First-principles data

* CdHgSeS (Cc): vdW-DF3-opt2 mixing enthalpy with respect to I4̄2d CdHgSe₂ and I4̄2d CdHgS₂ 2.450 meV atom⁻¹